{"formula": "Li5NbO5", "sg": "C2/m, monoclinic", "xc": "CAM-B3LYP", "calculated minimum direct energy gap [eV]": 8.060}
{"formula": "ordered In0.875Al0.125N", "sg": "P3m1, trigonal", "xc": "r2SCAN", "lowest zone-centre optic mode frequency (negative when imaginary) [1/cm]": 39.15, "c-axis lattice thermal conductivity at 300 K [W/mK]": 32.21, "lattice thermal conductivity (κ_xx + κ_yy + κ_zz)/3 at 300 K with one isotope per element [W/mK]": 48.67}
{"formula": "Hf6FeIn2", "sg": "P-62m", "xc": "r2SCAN", "modulus of rigidity (G) [GPa]": 54.2, "elastic modulus (E) [GPa]": 140, "ν": 0.29, "density ρ [g cm⁻³]": 12, "B [GPa]": 113, "universal anisotropy": 0.43}
{"formula": "double perovskite Ba2YIrO6", "xc": "r2SCAN", "2p-projected electron count per O site in the occupied bands": 5.0, "band center ε_2p − E_F of occupied O states [eV]": -3.55}
{"formula": "Sr4Al6WO16", "sg": "I-43m", "xc": "HSE06", "electronic dielectric constant": 2.53, "optical refractive index": 1.59, "birefringence δ": 0.000, "reflectance R (hν < E_g)": 0.052, "electronic part of the polarisability (α_el) [Å³ per formula unit]": 34.9}
{"formula": "4H-SiC", "sg": "P63mc", "case": "Ge on Si's site next to a vacancy of Si", "xc": "HSE06", "remark": "Ge_Si–v_Si(0) can rearrange into a lower defect; Ge_Si–v_Si can rearrange into a lower defect; shallow levels aren't counted", "highest stable charge state [e]": 0}
{"formula": "Sr2Mn3Bi2O2", "sg": "I4/mmm, tetragonal", "xc": "r2SCAN", "11 component of the elastic stiffness tensor in Voigt notation [GPa]": 111, "12 component of the elastic stiffness tensor in Voigt notation [GPa]": 50.6, "13 component of the elastic stiffness tensor in Voigt notation [GPa]": 28.2, "33 component of the elastic stiffness tensor in Voigt notation [GPa]": 79.8, "44 component of the elastic stiffness tensor in Voigt notation [GPa]": 35.3, "66 component of the elastic stiffness tensor in Voigt notation [GPa]": 50.8}
{"formula": "MgLaAg2", "sg": "P6_3/mmc, hexagonal", "xc": "PBEsol", "volume [Å³/atom]": 23.2}